Within Boltzmann equation in PET-OMat, on a structure that the potential relaxed and DFT didn't, Ho6Nb4O15 (P1) (temperature: 300) is found to have a share of the lattice thermal conductivity that is tunnelling between modes at 300 K by the Boltzmann equation in a learned potential of 7.81 %, a share of the heat-carrying phonons' scattering that is by four-phonon collisions at 300 K by the Boltzmann equation in a learned potential of 5.5 %, a free path beyond which half of the heat is carried at 300 K by the Boltzmann equation in a learned potential of 19.2 nm, a lattice thermal conductivity along a at 300 K by the Boltzmann equation in a learned potential of 8.92 W/(m K), a lattice thermal conductivity along b at 300 K by the Boltzmann equation in a learned potential of 9.26 W/(m K) and a lattice thermal conductivity along c at 300 K by the Boltzmann equation in a learned potential of 2.45 W/(m K).